* La2ZrO5 [Pnma]: DFT (r2SCAN) r2SCAN work of adhesion to Al(001) 0.89 J m⁻², interfacial energy with Al(001) (r2SCAN) 1.19 J m⁻², r2SCAN wetting ratio with Al(001) 0.41